First-principles data

Ni₈SbAs₂ (C2/m, #12) | r2SCAN meta-GGA | energy width ΔE of the hyperbolic window: 0.00 eV | mean imaginary dielectric constant ε₂ due to interband transitions at wavelengths of 800 to 2500 nm: 39
Sr3Hf2O7 (Cmc21) | r2SCAN, of the electrons alone, at long wavelengths | birefringence: 0.014 | n: 1.968
Ti6IrAs2 (P-62m) | r2SCAN meta-GGA (remark: metallic, and in good metals electrons carry most of the heat) | ratio of bulk to shear moduli (K/G): 1.95 | longitudinal wave speed cL: 5.83 km/s | speed of sound (transverse waves): 3.22 km/s | average speed of sound: 3.59 km/s | T_Debye: 422 K | minimum lattice thermal conductivity κ_min: 1.1 W/(m·K)
barium platinum aluminum oxide Ba₃PtAl₁₀O₂₀ (C2/m, #12), electrons | HSE06 + spin-orbit coupling (remark: The electrons are so heavy that they may hop rather than move in bands, which the calculation assumes) | 600 K Seebeck coefficient when doped to 1e+18 carriers per cubic centimeter: -762 uV/K | 600 K Seebeck coefficient when doped to 1e+19 carriers per cubic centimeter: -563 uV/K | 600 K Seebeck coefficient when doped to 1e+20 carriers per cubic centimeter: -364 uV/K | 600 K Seebeck coefficient when doped to 1e+21 carriers per cubic centimeter: -160 uV/K
La6Bi5Te (C2/m) | r2SCAN+rVV10 | unscreened plasma frequency: 2.56 eV | rms Fermi velocity ⟨v_F²⟩^(1/2): 6.10 ×10⁵ m/s | ρλ: 46.5 ×10⁻¹⁶ Ω m² | lowest plasma frequency ωp: 2.48 eV | highest plasma frequency ωp in any direction: 2.66 eV | ρλ product along the best axis: 42.6 ×10⁻¹⁶ Ω m²
Li3PO4 (I-42m) | AM05 | frequency of the lowest Γ-point optical mode (negative values denote imaginary frequencies): 230.7 cm^-1
intermetallic Y₆PtAu₅ (Immm, #71) | r2SCAN meta-GGA | DOS at EF with SOC: 0.53 per eV per atom
AgW(PO₄)₂ (C2/m, #12) | r2SCAN+U | EFG Vzz (Ag): -16.7 ×10²¹ V/m² | EFG asymmetry (Ag): 0.10 | EFG Vzz (W): -28.1 ×10²¹ V/m² | EFG asymmetry (W): 0.37 | EFG Vzz (P): -4.75 ×10²¹ V/m² | EFG asymmetry (P): 0.20
strontium yttrium niobium oxide Sr₂YNbO₆ (Pn-3, #201) | r2SCAN meta-GGA | electron DOS mass mde: 3.9 mₑ | conduction-band effective DOS at 300 K: 1.9e+20 cm⁻³ | energy distance from the lowest conduction band to the next: 0.00 eV | effective hole mass: 3.2 mₑ | hole density-of-states effective mass: 7.2 mₑ | valence band effective density of states Nv at 300 K: 4.9e+20 cm⁻³
lanthanum copper ruthenium oxide LaCu₃Ru₄O₁₂ (Im-3, #204) | r2SCAN meta-GGA | E_f: -1.38 eV atom⁻¹
intermetallic BaIr₂Ga₃ (Cmcm, #63) | r2SCAN meta-GGA | mean net atomic charge of Ba from Bader analysis: 1.22 e | mean net atomic charge of Ir from Bader analysis: -1.10 e | mean net atomic charge of Ga from Bader analysis: 0.33 e
Cmcm BaPd(010) on Cmcm InI(001) | r2SCAN+rVV10 with HSE06 band edges (remark: this method failed a lab check: a barrier's change between two metals on one substrate) | barrier height ΦBn: 0.43 eV | barrier height ΦBp: 0.99 eV